With r²SCAN, harmonic, at constant volume, we obtain for SrSi6N8 (Imm2) a r2SCAN harmonic phonon heat capacity at 298 K of 216 J/(mol K). With DFT-r2SCAN, we obtain for Sr3Ca2Ag4 (C2/m) a distance to the convex hull of 69 meV atom⁻¹, an atomization energy per atom of 2.54 eV atom⁻¹, a total DOS at the Fermi energy of 0.66 per eV per atom, a γ$_{bare}$ of 13.95 mJ/(mol K²) and a mass per unit volume of 4.42 g/cc. Calculations on La$_{2}$Ru$_{3}$PtGe$_{4}$ (P$\bar{4}$m2) with DFT-r2SCAN yield a distance to the convex hull of 21 meV atom⁻¹, an atomization energy per atom of 5.59 eV atom⁻¹, a total DOS at the Fermi energy of 0.46 per eV per atom, a γ$_{bare}$ of 10.9 mJ/(mol K²), a mass per unit volume of 9.37 g/cc and a ΔH$_{f}$ (incl. SOC) of -0.793 eV atom⁻¹. In experiments on Fe0.9Ge0.1 (α solid solution, Im-3m), the density is 7.97 g/cm³ (heat treated at 1000 C). With DFT-r2SCAN, we obtain for Fe$_{9}$Ge (C2/m) a distance to the convex hull of 0.0 meV atom⁻¹, an atomization energy per atom of 4.64 eV atom⁻¹, a total DOS at the Fermi energy of 0.42 per eV per atom, a γ$_{bare}$ of 9.9 mJ/(mol K²) and a mass per unit volume of 8.09 g/cc. In experiments on In (I4/mmm), the Sommerfeld coefficient is 1.672 mJ/(mol K²). In experiments on In (tetragonal, I4/mmm), the cohesive energy is 2.52 eV per atom and the density is 7.286 g/cm³. Calculations on fcc In with DFT-r2SCAN yield an atomization energy per atom of 2.40 eV atom⁻¹, a total DOS at the Fermi energy of 0.44 per eV per atom, a γ$_{bare}$ of 1.03 mJ/(mol K²) and a mass per unit volume of 7.27 g/cc. With DFT-r2SCAN, we obtain for BiMnS$_{2}$Br (C2/m) a C$_{V}$,m at 50 K of 48.0 J/(mol K), a C$_{V}$,m at 100 K of 84.5 J/(mol K), a C$_{V}$,m at 200 K of 111.0 J/(mol K), a C$_{V}$,m at 298 K of 118.0 J/(mol K), a C$_{V}$,m at 600 K of 123.0 J/(mol K) and a C$_{V}$,m at 1000 K of 124.0 J/(mol K). Calculations on CoNi$_{2}$Pd (R$\bar{3}$m) with PBEsol+DMFT yield a Sommerfeld coefficient γ of 78.44 mJ/(mol K²). Calculations on LaCu9Zn2 (I41/amd) with DFT-r2SCAN yield a distance to the convex hull of 23 meV atom⁻¹, an atomization energy per atom of 3.61 eV atom⁻¹, a total DOS at the Fermi energy of 0.45 per eV per atom, a γ$_{bare}$ of 12.7 mJ/(mol K²) and a mass per unit volume of 8.33 g/cc. With PBEsol+DMFT, we obtain for the (11$\bar{2}$0) surface of TaNb$_{2}$VN$_{4}$ (P$\bar{6}$m2) (4.3 Å thick film) a Sommerfeld coefficient γ of 18.168 mJ/(mol K²). With DFT-r2SCAN, we obtain for Cu₄Al with 1 of 4 Al atoms replaced by Bi (remark: it fails the test of stability) a volume change on formation from the elements of -3.30 %, a formation enthalpy of -0.0027 eV/atom and a ΔE vs. competing phases of 0.1184 eV/atom. With PBEsol+DMFT, we obtain for Heusler TiCo2Al (Fm-3m) (+3% uniaxial strain along [001], other dimensions held) a Sommerfeld coefficient γ of 15.576 mJ/(mol K²). With DFT-PBEsol, we obtain for HfTiO4 (I41/amd) a frequency of the lowest Γ-point optical mode (negative values denote imaginary frequencies) of 106.4 cm-1, a linear CTE α$_{avg}$ (300 K) of 3.178 ×10⁻⁶ K⁻¹, a macroscopic Grüneisen parameter at 300 K of 0.767, a constant-pressure heat capacity (Cp) at 300 K of 113.04 J/(mol K) and a S at 298.15 K of 122.04 J/(mol K). With r²SCAN, harmonic, we obtain for TlCu2SbS4 (Ama2) (element: Tl) an edge wavenumber ratio ν$_{high}$/ν$_{low}$ for the first gap in the r2SCAN lattice vibration spectrum (1 in the absence of a gap) of 1.12, a vibrational zero-point energy at the r²SCAN level of 29.7 meV atom⁻¹, a phonon entropy at 298 K calculated with r2SCAN of 309.6 J/(mol K), a thallium phonon band centre ω$_{av}$ (r2SCAN) of 40 cm-1, a r²SCAN average force constant of thallium of 23 N/m and an RMS displacement of Tl along one axis at 0 K (r2SCAN) of 0.048 Å. Calculations on melt-quenched amorphous AsTeSe (atomic ratio As:Te:Se = 26:33:41) with r²SCAN+rVV10 (remark: a learned potential made the glass) yield a phonon entropy S$_{ph}$ (T = 300 K) of 5.50 k_B per atom and a ZPVE of 22.3 meV atom⁻¹. Calculations on Sr$_{3}$Ni$_{2}$Rh$_{7}$ (R$\bar{3}$m) with DFT-r2SCAN yield a distance to the convex hull of 23 meV atom⁻¹, an atomization energy per atom of 4.58 eV atom⁻¹, a total DOS at the Fermi energy of 0.84 per eV per atom, a γ$_{bare}$ of 23.8 mJ/(mol K²) and a mass per unit volume of 8.65 g/cc. Calculations on Hf$_{2}$AlSn$_{3}$ (Amm2) with DFT-r2SCAN yield a distance to the convex hull of 45 meV atom⁻¹, an atomization energy per atom of 4.63 eV atom⁻¹, a total DOS at the Fermi energy of 0.27 per eV per atom, a γ$_{bare}$ of 3.90 mJ/(mol K²), a mass per unit volume of 9.60 g/cc and a ΔH$_{f}$ (incl. SOC) of -0.282 eV atom⁻¹. Calculations on Mn$_{4}$Co$_{4}$SbAs$_{3}$ (P$\bar{4}$3m) with r²SCAN, quasi-harmonic to first order, at constant pressure, with the electrons' part, if any yield a C$_{P}$ (r²SCAN, T = 300 K) of 288 J/(mol K). Calculations on VCrRhIr (Pmmm) with DFT-r2SCAN yield a distance to the convex hull of 39 meV atom⁻¹, an atomization energy per atom of 5.53 eV atom⁻¹, a total DOS at the Fermi energy of 0.64 per eV per atom, a γ$_{bare}$ of 6.04 mJ/(mol K²), a mass per unit volume of 12.21 g/cc and a ΔH$_{f}$ (incl. SOC) of -0.346 eV atom⁻¹. With r²SCAN, harmonic, at constant volume, we obtain for NaLiAu$_{2}$Ge$_{2}$ (Imm2) a r2SCAN harmonic phonon heat capacity at 298 K of 143.4 J/(mol K). With PBEsol+DMFT, we obtain for Nb$_{2}$V$_{2}$C$_{3}$N (R$\bar{3}$m) a Sommerfeld coefficient γ of 7.944 mJ/(mol K²). Calculations on Cu2MgInS4 (I-42m) with DFT-r2SCAN yield a distance to the convex hull of 49 meV atom⁻¹, an atomization energy per atom of 3.74 eV atom⁻¹, a total DOS at the Fermi energy of 0.65 per eV per atom, a γ$_{bare}$ of 12.16 mJ/(mol K²) and a mass per unit volume of 3.97 g/cc. Calculations on VMo$_{2}$ (Cmcm) with DFT-r2SCAN yield a distance to the convex hull of 13 meV atom⁻¹, an atomization energy per atom of 5.43 eV atom⁻¹, a total DOS at the Fermi energy of 0.47 per eV per atom, a γ$_{bare}$ of 3.30 mJ/(mol K²) and a mass per unit volume of 9.09 g/cc. Calculations on ScRhPdBi (F$\bar{4}$3m) with DFT-r2SCAN yield a distance to the convex hull of 141 meV atom⁻¹, an atomization energy per atom of 4.57 eV atom⁻¹, a total DOS at the Fermi energy of 0.57 per eV per atom, a γ$_{bare}$ of 5.32 mJ/(mol K²), a mass per unit volume of 10.6 g/cc and a ΔH$_{f}$ (incl. SOC) of -0.556 eV atom⁻¹. With DFT-r2SCAN, we obtain for Mg$_{2}$AgGa$_{2}$ (C2/m) a distance to the convex hull of 42 meV atom⁻¹, an atomization energy per atom of 2.53 eV atom⁻¹, a total DOS at the Fermi energy of 0.28 per eV per atom, a γ$_{bare}$ of 3.35 mJ/(mol K²) and a mass per unit volume of 5.22 g/cc. Calculations on AgScP2S6 (P-31c) with r²SCAN+rVV10 yield a static-lattice bulk modulus of 25 GPa, a bulk modulus B at 0 K of 24 GPa, a bulk modulus B at 300 K of 21 GPa, a constant-pressure heat capacity at 300 K of 216 J/(mol K) and a mass-specific heat capacity at 300 K of 0.530 J/(g K). Calculations on Sr$_{2}$Au$_{2}$SbAs (P$\bar{6}$m2) with r²SCAN+rVV10 yield a distance to the convex hull of 18 meV atom⁻¹, an atomization energy per atom of 3.90 eV atom⁻¹, a total DOS at the Fermi energy of 0.06 per eV per atom, a γ$_{bare}$ of 0.84 mJ/(mol K²), a mass per unit volume of 8.13 g/cc and a ΔH$_{f}$ (incl. SOC) of -1.014 eV atom⁻¹. With DFT-r2SCAN, we obtain for Ru$_{3}$Rh$_{3}$Pt (P6$_{3}$/m) a distance to the convex hull of 55 meV atom⁻¹, an atomization energy per atom of 5.81 eV atom⁻¹, a total DOS at the Fermi energy of 1.23 per eV per atom, a γ$_{bare}$ of 20.30 mJ/(mol K²), a mass per unit volume of 13.82 g/cc and a ΔH$_{f}$ (incl. SOC) of 0.026 eV atom⁻¹. Calculations on Sc2Co7 (C2/m) with DFT-r2SCAN yield a distance to the convex hull of 42 meV atom⁻¹, an atomization energy per atom of 4.71 eV atom⁻¹, a total DOS at the Fermi energy of 0.90 per eV per atom, a γ$_{bare}$ of 19.17 mJ/(mol K²) and a mass per unit volume of 7.16 g/cc. Calculations on Cr4ZnC2P (P-6m2) with DFT-r2SCAN yield a distance to the convex hull of 93 meV atom⁻¹, an atomization energy per atom of 4.34 eV atom⁻¹, a total DOS at the Fermi energy of 0.61 per eV per atom, a γ$_{bare}$ of 11.44 mJ/(mol K²) and a mass per unit volume of 5.91 g/cc. With DFT-r2SCAN, we obtain for MgPtF$_{6}$ (R$\bar{3}$) a S$_{vib}$(50 K) of 13.6 J/(mol K), a S$_{vib}$(100 K) of 46.4 J/(mol K), a S$_{vib}$(200 K) of 116.0 J/(mol K), a S$_{vib}$(298 K) of 174.4 J/(mol K), a S$_{vib}$(600 K) of 296.8 J/(mol K) and a S$_{vib}$(1000 K) of 395.2 J/(mol K). Calculations on Ba3Pd2In3 (Cmcm) with DFT-r2SCAN yield a distance to the convex hull of 34 meV atom⁻¹, an atomization energy per atom of 3.31 eV atom⁻¹, a total DOS at the Fermi energy of 0.68 per eV per atom, a γ$_{bare}$ of 12.80 mJ/(mol K²) and a mass per unit volume of 6.42 g/cc. Calculations on HfTaWMo (Cmm2) with PBEsol+DMFT yield a Sommerfeld coefficient γ of 9.780 mJ/(mol K²).